First-principles data

Crystal  Space group  Method  Result
PdNiSr4  No. 26  PBEsol  cell volume V 414.0 Å³; number of atoms in the cell 12
Al2HgO4  No. 227  r²SCAN+rVV10  cell volume V 600.9 Å³; number of formula units Z 8; volume per atom 10.73 Å³